Computed values

crystal & space group & functional & ω_p,mid/ω_p,max (principal values) & solar absorption efficiency of a flat surface [%] & visible light transmittance of a film 10 nm thick [%] & plasmonic quality factor −ε_1/ε_2 at 633 nm & R(633 nm) [%] & polarization contrast in reflectance at 633 nm [points] \\
\hline
LiPd2Sn & Fm-3m, no. 225 & r2SCAN meta-GGA & 1 & 26 & 59 & 1.76 & 73 & 0 \\
Cu3TeSe4 & Cmmm & r2SCAN+rVV10 & 0.93 & 30 & 23 & 0.68 & 70 & 13 \\